Computed values

Mg₂NbO₂F₃ (space group P2/m, No. 10) / r²SCAN / magnetic moment per formula unit: 0.00 μB
MnVO4 (space group Cm) / r2SCAN+U / magnetic moment per formula unit: 4.00 μB
Ba₅CuC₂O₂ (space group P2/m, No. 10) / r²SCAN (remark: the magnetic order is undecided) / magnetic moment per formula unit: 0.00 μB
PdAsS (space group P2₁3, No. 198) / GGA-PBEsol / magnetic moment per formula unit: 0.00 μB